Computed values

We ran HSE06+D3 on InSe3Si [P-31m, trigonal] and found that its conventional cell volume is 236.1 Å³ and its number of atoms in the cell is 10.